DFT results

According to PET-OMat-S (machine-learned potential), MgMnPt4Au2N2 in I4/mmm (on the lattice of MgMnNi4Au2N2) (remark: without LO-TO splitting) has a maximum zone-center phonon frequency (no LO-TO splitting) of 910 cm^-1.
At the rVV10 level, Hf$_{3}$S$_{2}$Se$_{3}$Te in P3m1, No. 156 (-1.6% biaxial strain in the (0001) plane) (remark: without LO-TO splitting) shows a maximum zone-center phonon frequency (no LO-TO splitting) of 297 cm^-1.
According to GAM, RbGaH4 in F-43m (on the lattice of CsGaH4) (remark: without LO-TO splitting) has a maximum zone-center phonon frequency (no LO-TO splitting) of 1731 cm^-1.
At the r2SCAN level, Cu$_{2}$P$_{2}$Zr in P$\bar{3}$m1, No. 164 (remark: without LO-TO splitting) shows a maximum zone-center phonon frequency (no LO-TO splitting) of 351 cm^-1.
At the HSE06 level, BiNbRu in F$\bar{4}$3m, No. 216 (remark: without LO-TO splitting) shows a maximum zone-center phonon frequency (no LO-TO splitting) of 218 cm^-1.
At the r²SCAN+U level, Sr3Fe2ZrO9 in P-3m1 (remark: has imaginary modes; without LO-TO splitting) shows a maximum zone-center phonon frequency (no LO-TO splitting) of 813 cm^-1.
At the PBEsol level, AgAu$_{6}$Li in Cmmm, No. 65 (-1.5% uniaxial strain along [010]) (remark: without LO-TO splitting) shows a maximum zone-center phonon frequency (no LO-TO splitting) of 299 cm^-1.
At the r2SCAN level, tetragonal BaPr₂PdO₅ in P4/mbm (remark: without LO-TO splitting) shows a maximum zone-center phonon frequency (no LO-TO splitting) of 683 cm^-1.
At the rev-vdW-DF2 level, CrHf$_{2}$In in P4/mmm, No. 123 (remark: without LO-TO splitting) shows a maximum zone-center phonon frequency (no LO-TO splitting) of 205 cm^-1.
At the r²SCAN+U level, InNiO$_{3}$ in Pnma, No. 62 (remark: has imaginary modes; without LO-TO splitting) shows a maximum zone-center phonon frequency (no LO-TO splitting) of 613 cm^-1.
At the LDA level, CdGaSbTe in R3m, No. 160 (remark: without LO-TO splitting) shows a maximum zone-center phonon frequency (no LO-TO splitting) of 211 cm^-1.
At the r2SCAN level, C$_{2}$Ge$_{3}$La$_{2}$SiW$_{4}$ in I4mm, No. 107 (-1.6% uniaxial strain along [110]) (remark: without LO-TO splitting) shows a maximum zone-center phonon frequency (no LO-TO splitting) of 789 cm^-1.
According to r2SCAN, Ga$_{2}$MgSc$_{2}$ in P4/mbm, No. 127 (remark: without LO-TO splitting) has a maximum zone-center phonon frequency (no LO-TO splitting) of 264 cm^-1.
At the HSE06 level, CoCs$_{2}$H$_{6}$K in Fm$\bar{3}$m, No. 225 (remark: without LO-TO splitting) shows a maximum zone-center phonon frequency (no LO-TO splitting) of 1687 cm^-1.
According to r²SCAN+rVV10, As$_{4}$S$_{3}$Se$_{2}$ in C2/c, No. 15 (remark: has imaginary modes; without LO-TO splitting) has a maximum zone-center phonon frequency (no LO-TO splitting) of 372 cm^-1.
At the PBEsol level, Cu$_{4}$InMg in F$\bar{4}$3m, No. 216 (remark: without LO-TO splitting) shows a maximum zone-center phonon frequency (no LO-TO splitting) of 314 cm^-1.
According to PET-OMat-S (machine-learned potential), MoZn$_{8}$ in I4/mmm, No. 139 (remark: without LO-TO splitting) has a maximum zone-center phonon frequency (no LO-TO splitting) of 192 cm^-1.
According to HSE06, MoNb$_{5}$ in Cmmm, No. 65 (-3.6% uniaxial strain along [010], other dimensions held) (remark: doubtful: differences from other cells or methods may come from unequal k-meshes, smearings or other settings; without LO-TO splitting) has a maximum zone-center phonon frequency (no LO-TO splitting) of 258 cm^-1.
According to HISS, O$_{3}$SiZn in P$\bar{1}$, No. 2 (remark: without LO-TO splitting) has a maximum zone-center phonon frequency (no LO-TO splitting) of 1008 cm^-1.
At the PBEsol level, Ag$_{2}$LaPt$_{3}$ in Cmmm, No. 65 (remark: without LO-TO splitting) shows a maximum zone-center phonon frequency (no LO-TO splitting) of 253 cm^-1.
According to PBEsol, ordered Mg$_{0.2}$Cd$_{0.8}$Te in I$\bar{4}$m2, No. 119 (-1% biaxial strain in the (001) plane) (remark: without LO-TO splitting) has a maximum zone-center phonon frequency (no LO-TO splitting) of 271 cm^-1.
At the r2SCAN level, N$_{12}$P$_{6}$SeZn$_{4}$ in I$\bar{4}$3m, No. 217 (remark: without LO-TO splitting) shows a maximum zone-center phonon frequency (no LO-TO splitting) of 1140 cm^-1.
According to PBEsol, O$_{8}$TiZn$_{6}$ in Fm$\bar{3}$m, No. 225 (-1.5% uniaxial strain along [111]) (remark: without LO-TO splitting) has a maximum zone-center phonon frequency (no LO-TO splitting) of 612 cm^-1.
According to r2SCAN, F$_{6}$O$_{6}$Sb$_{4}$Zn$_{3}$ in I$\bar{4}$3m, No. 217 (remark: has imaginary modes; without LO-TO splitting) has a maximum zone-center phonon frequency (no LO-TO splitting) of 719 cm^-1.